{"compound": "Mg3Zn2CdS3Se3", "space_group": "P31m", "method": "r2SCAN meta-GGA", "unit cell volume [Å³]": 284.3, "number of formula units Z": 1}
{"compound": "Sr16Ti9Tc7O48", "space_group": "Fm-3m", "method": "r2SCAN+U", "unit cell volume (Z = 4) [Å³]": 3898}
{"compound": "CsBiF4", "space_group": "R-3m", "method": "DFT-LDA", "unit cell volume (hexagonal axes) [Å³]": 334.7, "number of formula units Z": 3}
{"compound": "Li2Sn2C3", "space_group": "R3m", "method": "DFT (PBEsol)", "unit cell volume (hexagonal axes) [Å³]": 291.2, "number of formula units Z": 3}
{"compound": "AuCd-type MoIr", "method": "PET-OMAD-S (machine-learned potential)", "unit-cell volume [Å³]": 58.10, "number of atoms in the cell": 4}
{"compound": "Ag16Ga15SbTe8S24", "space_group": "P1", "method": "r2SCANh", "volume of the unit cell [Å³]": 1520, "number of formula units Z": 1}
{"compound": "TiRh2Cu", "space_group": "P4/mmm", "method": "r2SCAN meta-GGA", "unit cell volume (Z = 1) [Å³]": 53.72}
{"compound": "Ga6P4SbAs", "space_group": "Pm", "method": "DFT (PBEsol)", "volume of the conventional unit cell (12 atoms) [Å³]": 261.1}